Simulation summary

Formula & Space group & Functional & Result \\
\hline
Ga2TiO5 & Cmcm & r²SCAN & field gradient Vzz (Ga) -6.01 ×10²¹ V/m²; field gradient's asymmetry (Ga) 0.99; quadrupole coupling size (Ga) 24.9 MHz; highest NQR line (Ga) 14.3 MHz; field gradient Vzz (Ti) 0.39 ×10²¹ V/m²; field gradient's asymmetry (Ti) 0.68 \\
yttrium chromium protactinium oxide (YCrPaO$_6$) & #149 & r²SCAN & field gradient Vzz (O) 4.96 ×10²¹ V/m²; field gradient's asymmetry (O) 0.23; quadrupole coupling size (O) 3.07 MHz; highest NQR line (O) 0.912 MHz \\
CsAc(SeO$_4$)$_2$ & #147 & r²SCAN & field gradient Vzz (Cs) 5.76 ×10²¹ V/m²; field gradient's asymmetry (Cs) 0.00; quadrupole coupling size (Cs) 0.478 MHz; highest NQR line (Cs) 0.102 MHz; field gradient Vzz (Ac) -23.0 ×10²¹ V/m²; field gradient's asymmetry (Ac) 0.00 \\
manganese hafnium selenide (MnHf$_3$Se$_6$) & #148 & r²SCAN & field gradient Vzz (Mn) -4.12 ×10²¹ V/m²; field gradient's asymmetry (Mn) 0.07; quadrupole coupling size (Mn) 32.9 MHz; highest NQR line (Mn) 9.86 MHz; field gradient Vzz (Se) 5.39 ×10²¹ V/m²; field gradient's asymmetry (Se) 0.40 \\